Crystal, Symmetry, Functional, Remark, Result
La2Ru3B5, "C2, monoclinic", r²SCAN, -, volume of the unit cell (20 atoms) 289.0 Å³
TiSnPt2S8, "P2/m, monoclinic", vdW-DF3-opt1, -, volume of the unit cell 231.3 Å³; number of atoms in the cell 12
K2IBr, "R-3m, rhombohedral", PBE, -, "volume of the unit cell (hexagonal axes, 12 atoms) 502.1 Å³"
Mg7S2Se2Te3, "R3m, rhombohedral", PBEsol, -, "volume of the unit cell (hexagonal axes, Z = 3) 1173 Å³"
Li3CoNi3Al7, "R3m, rhombohedral", r²SCAN, -, "volume of the unit cell (hexagonal axes, Z = 3) 513.2 Å³"
Ta3NbCo8, "Imm2, orthorhombic", MACE-MPA-0 (machine-learned potential), -, volume of the unit cell 613.9 Å³; number of atoms in the cell 48
BiAuHfTe4, P2/m, r2SCAN+rVV10, -, volume of the unit cell (7 atoms) 226.4 Å³
SnGe, "P63/mmc, hexagonal", GFN1-xTB (tight binding), doubtful: it relaxed to a cell whose proportions differ from the given one's by over 8%, volume of the unit cell 85.56 Å³; number of formula units Z 2